Calculated properties

According to r²SCAN+U+rVV10, Mn2F7 (C2/c) has an electron mass (at 22° from [101]) of 0.31 m_e. According to r²SCAN+rVV10, C5H18B9N (P-1) has an electron mass (along a) of 2.1 m_e, an electron mass (at 15° from the normal to the ab plane) of 27 m_e and an electron mass (at 15° from the normal to the ac plane) of 36 m_e. According to r²SCAN+rVV10, C6H7Cl2N (P-1) has an electron mass (at 14° from a) of 3.2 m_e, an electron mass (at 24° from [10−1]) of 5.7 m_e and an electron mass (at 10° from the normal to the ac plane) of 20 m_e. According to r²SCAN+rVV10, TlNa2RbI4 (P2/m) has an electron mass (at 11° from the normal to the ab plane) of 0.39 m_e, an electron mass (along b) of 0.72 m_e and an electron mass (at 11° from a) of 1.0 m_e. At the r²SCAN level, calcium heptafluorotantalate (CaTaF7) (P2_1/m) shows an electron mass (at 4° from the normal to the ab plane) of 8.2 m_e, an electron mass (at 4° from a) of 21 m_e and an electron mass (along b) of 23 m_e. According to r²SCAN, defect stannite zinc gallium selenide has an electron mass (in the ab plane) of 0.16 m_e and an electron mass (along c) of 0.19 m_e. At the r²SCAN+rVV10 level, C10H26Cl2N6NiO8 (P-1) shows an electron mass (at 13° from [110]) of 2.5 m_e, an electron mass (at 10° from the normal to the ab plane) of 4.1 m_e and an electron mass (at 7° from [1−10]) of 11 m_e. At the r²SCAN+rVV10 level, Cd3Na4Se5 (Pnma) shows an electron mass (along b) of 0.16 m_e, an electron mass (along c) of 0.18 m_e and an electron mass (along a) of 0.19 m_e. At the r²SCAN level, kullerudite (nickel diselenide) shows an electron mass (along b) of 0.81 m_e, an electron mass (along c) of 1.2 m_e and an electron mass (along a) of 1.7 m_e. At the r²SCAN+rVV10 level, Tl3Mg2Cl7 (Cmmm) shows an electron mass (along a) of 0.48 m_e, an electron mass (along c) of 0.59 m_e and an electron mass (along b) of 1.6 m_e. At the r²SCAN level, PbAlIO6 (P312) shows an electron mass (in the ab plane) of 0.62 m_e and an electron mass (along c) of 0.65 m_e. According to r²SCAN+U, PuNiMgO6 (C2/c) has an electron mass (along b) of 2.0 m_e, an electron mass (at 28° from [101]) of 4.4 m_e and an electron mass (at 2° from [10−1]) of 23 m_e. At the r²SCAN+U level, CsMoF5 (C2/c) shows an electron mass (along a) of 13 m_e and an electron mass (along b) of 14 m_e. At the r²SCAN+U+rVV10 level, VCdRbCl6 (C2) shows an electron mass (along a) of 7.3 m_e. At the r²SCAN+rVV10 level, Bi2CeK3S6 (C2/m) shows an electron mass (along a) of 0.79 m_e, an electron mass (along b) of 0.81 m_e and an electron mass (normal to the ab plane) of 48 m_e. At the r²SCAN+U+rVV10 level, MnYCl6 (C2) shows an electron mass (at 6° from [101]) of 2.2 m_e, an electron mass (along b) of 3.5 m_e and an electron mass (at 4° from [10−1]) of 4.8 m_e. At the r²SCAN+U level, FeTe6O13 (P-1) shows an electron mass (at 11° from [01−1]) of 3.9 m_e, an electron mass (at 19° from [1−10]) of 3.9 m_e and an electron mass (at 2° from [111]) of 6.2 m_e. At the r²SCAN+rVV10 level, C10H16N4O5 (C2/c) shows an electron mass (at 17° from [10−1]) of 21 m_e and an electron mass (along b) of 24 m_e. According to r²SCAN+rVV10, Tl6I5Br (C2/m) has an electron mass (at 18° from the normal to the ab plane) of 0.33 m_e and an electron mass (across that direction) of 0.32 m_e. According to r²SCAN+U, Li3WF7 (R3m) has an electron mass (in the ab plane) of 2.9 m_e and an electron mass (along c) of 1.9 m_e. According to r²SCAN, K3Cu2O4 (Cmcm) has an electron mass (along c) of 1.1 m_e and an electron mass (along a) of 1.9 m_e. At the r²SCAN+rVV10 level, Cs2MnSe2 (Ibam) shows an electron mass (along c) of 0.39 m_e, an electron mass (along a) of 0.41 m_e and an electron mass (along b) of 0.42 m_e. According to r²SCAN+rVV10, PaBa2RbS5 (Immm) has an electron mass (along a) of 2.0 m_e, an electron mass (along c) of 9.4 m_e and an electron mass (along b) of 14 m_e. According to r²SCAN+U, PtNiLi4O6 (C2) has an electron mass (at 7° from [101]) of 0.99 m_e, an electron mass (along b) of 2.1 m_e and an electron mass (at 6° from [10−1]) of 7.7 m_e.